Computed values

[r²SCAN] Y2PtCuAl4 (Amm2): bulk modulus = 99 GPa
[r²SCAN] Y3Ag2Zn7 (R-3m): nearest neighbours (Zn–Zn) = 2.66 Å, nearest neighbours (Ag–Zn) = 2.69 Å, nearest neighbours (Y–Zn) = 3.08 Å, nearest neighbours (Y–Ag) = 3.12 Å
[PBEsol] Hg7S6Se (R3m): volume = 25.8 Å³ per atom
[r²SCAN] Sr2Rh4SnGe3 (P-4m2): bulk modulus = 113 GPa
[r²SCAN] Ba8In6O17 (C2/m): calculated least direct gap = 0.94 eV
[r²SCAN] CaPt2In2 (P21/m): mean Bader charge (Ca) = 1.46 e, mean Bader charge (Pt) = -1.28 e, mean Bader charge (In) = 0.55 e
[r²SCAN] MnAlSi (I4mm): highest polar longitudinal frequency = 512 cm-1
[r²SCAN] Ac(CN2)Cl (P21/m): electron mass (at 6° from a) = 0.64 m_e, electron mass (at 6° from the normal to the ab plane) = 2.4 m_e, electron mass (along b) = 5.3 m_e
[r²SCAN+rVV10 with HSE06 band edges] Pt2Si (112) (I4/mmm)/SiO2 (100) (P41212) contact (remark: this method failed a lab check: a barrier's change between two metals on one substrate): electron barrier = 4.16 eV, hole barrier = 3.39 eV
[r²SCAN] Rh3Pt4 (Immm): interband ε2 (3 eV) = 13, interband ε2 (5 eV) = 4.3
[r²SCAN with HSE06 band edges] Mg3HgS4 (Pmn21), H interstitial (H(i)): unpaired electrons (charge +1) = 0.00, unpaired electrons (charge 0) = 1, unpaired electrons (charge -1) = 0.00
[r²SCAN] Ti2TaRh5 (Pbam): reflectance (450 nm) = 57 %, reflectance (550 nm) = 55 %, reflectance (633 nm) = 56 %, reflectance (650 nm) = 56 %
[r²SCAN] Sc8SnS4 (I4/m): nearest neighbours (Sc–S) = 2.50 Å, nearest neighbours (Sc–Sn) = 3.14 Å
[PBEsol] Ba2Sr2Cd4Si3Ge (I4mm): density of states within about 0.4 eV of the Fermi level = 0.265 states/eV per atom, shear modulus (Hill average) = 27.54 GPa, Young's modulus (Hill average) = 68.12 GPa, elastic constant C11 = 86.57 GPa, elastic constant C12 = 16.39 GPa, elastic constant C13 = 28.42 GPa
[HSE06] chalcopyrite MgSiAs2, -4.5% (100) biaxial strain: volume = 22.2 Å³ per atom
[HSE06] PrAlH6 (R-3m): largest spin moment on one atom = 1.894 μB
[r²SCAN+rVV10] Mn5Te8 (C2/m): states at Fermi level with spin-orbit coupling = 0.38 per eV per atom
[HSE06] K2HfTiO5 (Cmc21): calculated least direct gap = 5.41 eV, calculated band gap with spin-orbit coupling = 5.38 eV, calculated least direct gap with spin-orbit coupling = 5.40 eV
[r²SCAN + spin-orbit coupling] Ti4NbMn5 (P4/mmm): orbital moments (spins along c, Nb) = -0.007 μB, orbital moments (spins along a, Nb) = -0.006 μB
[r²SCAN] (130) SmCuIn2 surface (Cmcm): surface energy = 0.93 J/m²
[r²SCAN] Cu6OF11 (P1): mean Bader basin volume (Cu) = 8.8 Å³, mean Bader basin volume (O) = 12.3 Å³, mean Bader basin volume (F) = 12.3 Å³
[r²SCAN+rVV10] Cm2BrCl5 (Pm): hole mass (along b) = 3.4 m_e, hole mass (along [101]) = 3.5 m_e, hole mass (at 2° from [10−1]) = 12 m_e
[a dielectric-dependent hybrid + spin-orbit coupling] junction between CaSn0.25Ti0.75O3 and Sr0.5Pb0.5Hf0.25Ti0.75O3, coherently strained to (001)-oriented CaSn0.25Ti0.75O3 (remark: this method failed a lab check: barrier for electrons): electron barrier from the first layer into the second = -0.215 eV
[r²SCAN] PdAu2Zn2 (R-3m): phonon energy below which half of the resistivity at 77 K lies = 4.7 meV